PrEuCuS3 (Pnma)
functional: r2SCAN
net magnetic moment excluding Pr 4f moments: 0.00 μB per formula unit